* Sc5Te6 (space group No. 12): r2SCAN net magnetic moment μ 0.00 μ_B/atom
* YNb0.25Ta0.75O4 (space group No. 15), randomly mixed alloy: HSE06 calculated VBM–CBM gap 5.39 eV
* EuNi6S8 (space group No. 148): r2SCAN magnetisation μ_0M 0.23 T, spin polarization at E_F 88 %
* Ba4RhRe2O12 (space group No. 160): r2SCAN ⟨V_Bader⟩(Ba) 22.1 Å3, ⟨V_Bader⟩(Rh) 11.4 Å3, ⟨V_Bader⟩(Re) 9.0 Å3, ⟨V_Bader⟩(O) 12.9 Å3
* Tl2Ge3Cl8 (space group No. 12): r²SCAN+rVV10 zz component of the Tl electric-field-gradient tensor in its principal axis system -7.00 ×10²¹ V/m², thallium electric field gradient (EFG) asymmetry parameter 0.43
* AgNi2VS4 (space group No. 111), uniaxial [110] strain of +1.2%: MACE-MPA-0 (machine-learned potential) lowest optical phonon frequency at Γ (imaginary shown as negative) 47.31 cm-1
* FeAs4 (space group No. 12): r2SCAN arithmetic mean of the phonon frequencies 207 cm-1, Debye temperature Θ_D based on the mean phonon frequency ⟨ω⟩ 397 K, widest phononic band gap 0 cm-1, zero-point energy 38.5 meV per atom, isochoric specific heat capacity (298 K) 0.321 kJ/(kg K)
* FeRh4Ir (space group No. 47): r2SCAN magnitude of the Fe spin magnetic moment with spin-orbit coupling 3.27 Bohr magnetons
* SiGe(110) [F-43m]/AlAs(110) [F-43m]: r²SCAN+rVV10 (remark: not checked against measurements) VBM of SiGe relative to AlAs 0.89 eV, CBM of SiGe relative to AlAs -0.10 eV
* 1T-CaI2, 2D form, 4-layer-thick film: MGGAC CBM effective mass 0.65 m_0
* Pd2VSe4 (space group No. 12): r2SCAN ρ × λ (worst axis) 45.1 ×10⁻¹⁶ Ω m²
* Ca2In2S5 (space group No. 164): r²SCAN+rVV10 K/G 2.45, longitudinal wave velocity 4.35 km/s, transverse elastic wave velocity v_t 2.24 km/s, mean sound velocity v_m 2.51 km/s, Debye temperature 255 K, κ_L,min 0.58 W/(m K)
* ScAg2 (space group I4/mmm): AM05 cell volume per atom 18.0 A^3/atom
* HfPd3, (0001) thin film, ca. 12 Å thick, outermost palladium exchanged for silver: HSE06 N(E) within ~0.2 eV of E_F 0.282 states/eV per atom
* K4Pa3TaN8 (space group No. 166): r²SCAN shifted to the HSE06 gap long-wavelength refractive index 2.44, ε_∞ 5.93, refractive index at 589 nm 2.59, static electronic birefringence 0.444, double refraction for 589 nm light 0.551, V_d 11
* Cu3Au-type Ni3In, antiferromagnetic order between adjacent (111) planes: LDA (remark: doubtful: it includes the strain energy of another functional's geometry) relative energy E_rel (FM-initialized state taken as zero) 1.24 meV per Ni atom
* ordered ZnSe0.5S0.5 (space group No. 8): r²SCAN+D3(BJ) mixing enthalpy with respect to P63mc ZnS and P63mc ZnSe 5.259 meV per atom
* Pb3O4 (space group No. 55): r²SCAN+rVV10 net magnetic moment μ 0.00 μ_B/atom
* WMoNiRu (space group No. 47): r2SCAN 5d-projected local density of states at the Fermi level per eV per tungsten atom 0.51, 4d-projected local density of states at the Fermi level per eV per molybdenum atom 0.67, 3d-projected local density of states at the Fermi level per eV per nickel atom 0.44, 4d-projected local density of states at the Fermi level per eV per ruthenium atom 0.58
* FePtPdNi (space group No. 10): r2SCAN formation energy from the elements -0.12 eV per atom
* armstrongite (CaZrSi6O15·2H2O): r²SCAN shifted to the HSE06 gap long-wavelength refractive index 1.54, ε_∞ 2.38, refractive index at 589 nm 1.56, static electronic birefringence 0.022, double refraction for 589 nm light 0.023, V_d 67
* Co2FeAl(110) [Fm-3m] on a HoRh(110) [Pm-3m] substrate: r²SCAN+rVV10 work per unit area to separate the interface into two free surfaces 3.22 J m-2, smallest cross-interface atomic separation 2.61 Å, ΔΦ (Co2FeAl relative to HoRh) 1.03 eV
* LaIr2SnSb (space group P4/nmm): r2SCAN ⟨q_Bader⟩(La) 1.62 e, ⟨q_Bader⟩(Ir) -1.21 e, ⟨q_Bader⟩(Sn) 0.49 e, ⟨q_Bader⟩(Sb) 0.32 e
* CaTaO2N (space group No. 26): r2SCAN max. longitudinal piezo coefficient e 5.67 C m⁻², largest longitudinal piezoelectric charge coefficient 20.3 pC/N, maximum shear piezoelectric charge constant 28.3 pC/N, magnitude of the hydrostatic piezoelectric coefficient d_h 22.6 pC/N, piezoelectric voltage constant g_33 maximized over crystal orientation 29.8 mV m/N, (k_t²)_max 14.3 %